First-principles data

Ba1 Nb1 O6 Pb1 Zr1 (Pmmm) was studied in GGA-PBEsol, where its volume of the conventional unit cell (10 atoms) equals 139.3 Å³. K6Ti2O7 (P21/c) was studied in r²SCAN, where its unit-cell volume (Z = 2) equals 572.4 Å³. MoB4 (molybdenum tetraboride) (Immm) was studied in PET-OMAD-S (machine-learned potential), where its unit cell volume (10 atoms) equals 84.18 Å³ and its volume per atom equals 8.418 Å³. intermetallic Hf6PdGa2 (P-62m) was studied in mBEEF, where its conventional cell volume (9 atoms) equals 173.2 Å³. lutetium yttrium scandium oxide (LuYSc2O6) (Pmc21) was studied in r²SCAN, where its unit cell volume equals 241.4 Å³, its number of atoms in the cell equals 20 and its volume per atom equals 12.07 Å³. Within PBE+D3, gamma-titanium monoaluminide (P4/mmm) is found to have a cell volume V of 31.08 Å³, a number of formula units Z of 1 and a volume per atom of 15.54 Å³. Within GGA-PBEsol, intermetallic Pd9AuSn2 (P-3m1) is found to have a unit-cell volume (12 atoms) of 186.9 Å³. Within LDA, rock-salt zirconium(IV) carbide (Fm-3m) is found to have a volume of the unit cell (Z = 4) of 99.97 Å³ and a volume per atom of 12.50 Å³. C13H4F5N (P-1) was studied in r2SCAN+rVV10, where its cell volume V (46 atoms) equals 478.4 Å³. intermetallic RuMn (R-3m) was studied in r²SCAN (remark: not the ground state; doubtful), where its conventional cell volume (hexagonal axes, 12 atoms) equals 146.3 Å³ and its volume per atom equals 12.19 Å³. Within optB88-vdW, intermetallic Mo2W5 (R-3m) is found to have a cell volume V (hexagonal axes) of 337.5 Å³, a number of atoms in the cell of 21 and a volume per atom of 16.07 Å³. Within PET-OMat-S (machine-learned potential), Ba2AgHg4Sb3 (P-4m2) (remark: doubtful: it relaxed to a cell whose proportions differ from the given one's by over 8%) is found to have a unit cell volume (Z = 1) of 308.3 Å³. Ba4InPu3O12 (P-1) was studied in r2SCAN+U, where its unit cell volume equals 326.6 Å³, its number of formula units Z equals 1 and its volume per atom equals 16.33 Å³. As1 Te1 Y2 (R3m) was studied in GGA-PBEsol, where its cell volume (hexagonal axes, 12 atoms) equals 313.0 Å³ and its volume per atom equals 26.08 Å³. Within PBE+D3(BJ), ordered GeS1.5Se0.5 (P3m1) is found to have a cell volume V (12 atoms) of 240.0 Å³. intermetallic MnCo5Al6 (P4/mmm) was studied in r²SCAN, where its cell volume equals 140.2 Å³ and its number of formula units Z equals 1. Within GGA-PBE, lanthanum rhodium telluride (La3Rh2Te2) (R-3m) is found to have a conventional cell volume (hexagonal axes) of 617.2 Å³ and a number of formula units Z of 3. intermetallic Sc8Au6ZnIn (C2/m) was studied in GGA-PBEsol, where its unit cell volume (Z = 2) equals 613.0 Å³. ordered Hg0.5Mg0.5S (P3m1) was studied in GGA-PBE, where its unit-cell volume equals 99.87 Å³ and its number of atoms in the cell equals 4. C6H7NSe3 (P21/m) was studied in rVV10, where its conventional cell volume equals 437.5 Å³ and its number of formula units Z equals 2. titanium tungsten vanadium carbide (TiWVC2) (R3m) was studied in GGA-PBEsol, where its volume of the conventional unit cell (hexagonal axes, 15 atoms) equals 163.7 Å³. Cu2 Ge1 Te4 Zn1 (Pc) was studied in HSE, where its unit cell volume equals 440.8 Å³ and its number of formula units Z equals 2. BaSe2S (P-421m) was studied in HISS, where its cell volume (Z = 2) equals 222.7 Å³. Within PET-OMATPES (a learned potential that was trained on r2SCAN), at its own relaxed structure and not DFT's, intermetallic GdIn3 (Pm-3m) is found to have a unit-cell volume (4 atoms) of 100.1 Å³.